1. SnCu$_{3}$ in P6$_{3}$/mmc, hexagonal: r²SCAN volume of the conventional unit cell (8 atoms) 112.5 Å³
2. PbSi3C2Ge2 in P3m1: GFN1-xTB (tight binding) volume of the conventional unit cell 147.0 Å³, number of formula units Z 1
3. PtIrFe2 in Cmmm: r²SCAN volume of the conventional unit cell (Z = 2) 108.9 Å³
4. NbTaS$_{5}$ in P2$_{1}$/m, monoclinic: PBE volume of the conventional unit cell 423.7 Å³, number of atoms in the cell 14
5. SnCdCu$_{2}$S$_{2}$Se$_{2}$ in C2, monoclinic: PBEsol volume of the conventional unit cell 356.5 Å³, number of formula units Z 2
6. ordered Ba$_{0.25}$Ca$_{0.75}$S in Cmmm, orthorhombic: vdW-DF2 volume of the conventional unit cell 430.8 Å³, number of atoms in the cell 16
7. BaTaNO2 in P4mm: PBEsol volume of the conventional unit cell 69.46 Å³, number of formula units Z 1
8. AuAgS in Cmcm, orthorhombic: PBEsol volume of the conventional unit cell 238.6 Å³, number of formula units Z 4
9. CuHg2AlSe2S2 in Fmm2: r²SCAN volume of the conventional unit cell (32 atoms) 753.6 Å³
10. Zr$_{2}$ScMg in Pmm2, orthorhombic: OFR2 volume of the conventional unit cell 91.30 Å³, number of atoms in the cell 4
11. Ta$_{4}$KC$_{2}$N$_{4}$ in P2$_{1}$/m, monoclinic: r²SCAN volume of the conventional unit cell (22 atoms) 318.3 Å³, volume per atom 14.47 Å³
12. CaB in Cmcm, orthorhombic: r²SCAN volume of the conventional unit cell 162.1 Å³, number of atoms in the cell 8, volume per atom 20.26 Å³
13. Ga$_{2}$InAs$_{2}$Sb in P3m1, trigonal: PBEsol volume of the conventional unit cell 159.4 Å³, number of atoms in the cell 6
14. ScRuGa in P-62m: HISS volume of the conventional unit cell 144.0 Å³, number of formula units Z 3
15. V3Cr2Co in P4/mmm: r²SCAN volume of the conventional unit cell (6 atoms) 74.10 Å³
16. CuSr$_{2}$O$_{4}$ in I4/mmm, tetragonal: HSE06 volume of the conventional unit cell (14 atoms) 181.5 Å³
17. HfZr3O8 in P-4m2: SevenNet-0 (machine-learned potential) volume of the conventional unit cell 139.5 Å³, number of formula units Z 1
18. tungsten diarsenide in P$\bar{6}$m2, hexagonal: BEEF-vdW volume of the conventional unit cell 59.19 Å³, number of atoms in the cell 3, volume per atom 19.73 Å³
19. AgCu$_{2}$Ti$_{3}$ in Pmmn, orthorhombic: MACE-MPA-0 (machine-learned potential) volume of the conventional unit cell (12 atoms) 184.3 Å³
20. Ni$_{2}$SO in P4/mmm, tetragonal: CHGNet 0.3.0 (machine-learned potential) volume of the conventional unit cell (4 atoms) 46.12 Å³
21. CuAuS in Cmcm, orthorhombic: MACE-MPA-0 (machine-learned potential) volume of the conventional unit cell 230.7 Å³, number of formula units Z 4, volume per atom 19.23 Å³
22. OsTi$_{3}$B$_{4}$ in Pmmm, orthorhombic: r²SCAN volume of the conventional unit cell 80.24 Å³, number of formula units Z 1
23. GaZn$_{3}$LuO$_{6}$ in R3m, rhombohedral: r²SCAN volume of the conventional unit cell (hexagonal axes) 394.3 Å³, number of formula units Z 3, volume per atom 11.95 Å³
24. NbMo$_{2}$TiC$_{4}$ in Pmm2, orthorhombic: PBEsol volume of the conventional unit cell (Z = 1) 82.22 Å³
25. RhCo in R-3m: PBEsol volume of the conventional unit cell (hexagonal axes, Z = 3) 73.28 Å³
26. GaIn$_{2}$AsSb$_{2}$ in P3m1, trigonal: PET-OMat-S+D3(BJ) (machine-learned potential) volume of the conventional unit cell (6 atoms) 184.9 Å³
27. CdTe in P6422: r2SCAN+rVV10 volume of the conventional unit cell 184.9 Å³, number of formula units Z 3
28. Ta3N5 in Cmcm: r²SCAN volume of the conventional unit cell 409.0 Å³, number of atoms in the cell 32
29. Os$_{2}$BaSi$_{2}$ in Fddd, orthorhombic: r²SCAN volume of the conventional unit cell 820.0 Å³, number of atoms in the cell 40
30. CuRh$_{5}$Y$_{6}$ in Cmmm, orthorhombic: r²SCAN volume of the conventional unit cell 481.7 Å³, number of formula units Z 2
31. ordered Ga$_{0.4}$Al$_{0.6}$Sb in R3m, rhombohedral: PBEsol volume of the conventional unit cell (hexagonal axes) 867.8 Å³, number of atoms in the cell 30, volume per atom 28.93 Å³
32. Mg3Ru5RhSn3 in I-4m2: r²SCAN volume of the conventional unit cell 372.2 Å³, number of formula units Z 2, volume per atom 15.51 Å³